Formula & Symmetry & Functional & Remark & Result \\
\hline
Pt₃GeSe₅ & Cm, monoclinic & r2SCAN+rVV10 & - & unit-cell volume 2517 Å³; number of atoms in the cell 126 \\
RbCsAg3AuP2 & Cm & TM & - & unit-cell volume 493.8 Å³; number of atoms in the cell 16 \\
Sn₂ZrS₂Se₄ & P3m1, trigonal & rVV10 & - & unit-cell volume 231.1 Å³; number of formula units Z 1 \\
Zr₄Hf₈LuY₃ & P6̄m2, hexagonal & MACE-MPA-0 (machine-learned potential) & - & unit-cell volume (16 atoms) 392.5 Å³ \\
gray As & R-3m & PET-OMAD-S (machine-learned potential) & doubtful: it relaxed to a cell whose proportions differ from the given one's by over 8% & unit-cell volume (hexagonal axes) 124.3 Å³; number of atoms in the cell 6 \\
SnCaTe₂ & P4/mmm, tetragonal & r²SCAN & - & unit-cell volume (Z = 1) 130.4 Å³; volume per atom 32.59 Å³ \\
ZnHgSeTe & R3m, rhombohedral & TPSS & - & unit-cell volume (hexagonal axes, 12 atoms) 354.0 Å³ \\
HfCu₂Ba₂Se₄S & Cm, monoclinic & MACE-MPA-0 (machine-learned potential) & - & unit-cell volume 506.6 Å³; number of formula units Z 2 \\
Cu4Ag2Al9 & C2/m & GGA-PBEsol & - & unit-cell volume 441.8 Å³; number of atoms in the cell 30 \\
Cs4H2FBr & Pmmm & HSE & - & unit-cell volume (8 atoms) 293.5 Å³ \\
SnHfO₄ & P4̄m2, tetragonal & LDA & - & unit-cell volume (Z = 1) 65.84 Å³; volume per atom 10.97 Å³ \\
AgSr₂O₄ & I4/mmm, tetragonal & MACE-MPA-0 (machine-learned potential) & - & unit-cell volume (14 atoms) 212.0 Å³; volume per atom 15.14 Å³ \\